Computed values

At the HSE06 hybrid DFT level, Pb3Mn2PaO9 (P-3m1) shows a maximum absolute site-projected moment within Mn spheres of 3.04 Bohr magnetons and a maximum absolute site-projected moment within O spheres of 0.13 Bohr magnetons.
According to r2SCAN meta-GGA, Ga2La2Ge (No. 12) has a ρλ product along the least favorable axis of 30.3 ×10⁻¹⁶ Ω m².
At the PET-OMat-S (machine-learned potential) level, Pd3Pt2Si4 (No. 156) shows an isotropic shear modulus μ (Hill approximation) of 21.15 GPa, a Young's modulus (Voigt–Reuss–Hill average) of 60.02 GPa, an elastic stiffness c11 of 130.9 GPa, an elastic stiffness c12 of 107.0 GPa, an elastic stiffness c13 of 116.4 GPa and an elastic stiffness c33 of 212.5 GPa.
At the HSE06 hybrid DFT level, vanadium(IV) telluride (No. 166) shows a calculated band gap of 0.05 eV.